Calculated properties

| formula | space group | case | observed | theory | calculated band gap E<sub>g</sub> [eV] |
|---|---|---|---|---|---|
| CaNi2TeO6 | R3 | - | - | HSE | 3.9 |
| columbite-type NiNb<sub>2</sub>O<sub>6</sub> | - | - | band gap = 2.2 eV (columbite-type orthorhombic) | GGA-PBEsol | 1.2 |
| ZnSnAs1.25P0.75 | I-42d | random alloy | - | HSE | 1.1 |
| TiPdZnAl | F-43m | - | - | r²SCAN | 0.0 |
| rhombohedral LiCdSeI | R3m | - | - | SCAN0 | 3.3 |
| NaCaLuH6 | P-6 | - | - | r²SCAN | 3.6 |
| CuAu-ordered InGaP2 | P-4m2 | -1.2% biaxial strain in the (001) plane | InGaP2 (phase not stated): band gap = 1.83 eV (p-type layer in tandem cell) | GGA-PBEsol | 0.9 |
| monoclinic Ba<sub>2</sub>CaIn<sub>2</sub>Bi<sub>4</sub> | C2/m | - | - | r2SCAN+rVV10 | 0.0 |